First-principles data

NbCo (space group Cmcm) by DFT (r2SCAN) => ratio of absorption cross-section to particle volume for a small sphere suspended in water at wavelengths of 400 to 700 nm 8.5 μm²/μm³, ratio of absorption cross-section to particle volume for a small sphere suspended in water at wavelengths of 700 to 1350 nm 3.2 μm²/μm³
α-Al<sub>2</sub>O<sub>3</sub>, V<sub>Al</sub> by r²SCAN with HSE06 band edges (remark: further charges may be stable) => photoluminescence linewidth at 300 K for recombination of a conduction-band electron with the defect in charge state -2 0.85 eV
ScTiFe4 (space group F-43m) by PET-OMat-S (machine-learned potential) (remark: without LO-TO splitting) => highest-frequency Γ mode without LO–TO splitting 369 1/cm
CdGaAsO (space group R3m) by MACE-MPA-0 (machine-learned potential) => B<sub>0</sub> 70 GPa